Compound; Symmetry; Method; Plasma frequency [eV]; Rms Fermi velocity [×10⁵ m/s]; Resistivity times mean free path [×10⁻¹⁶ Ω m²]; Lowest plasma frequency [eV]; Highest plasma frequency [eV]; Resistivity times mean free path along best axis [×10⁻¹⁶ Ω m²]
Al3Ca3Ba2Ge4; P-62m, hexagonal; DFT (r2SCAN); 2.34; 2.88; 27.9; 1.35; 3.57; 12.9
Mn3RhAs4; P2/m; DFT (r2SCAN); 4.05; 5.78; 19.2; 3.89; 4.25; 17.1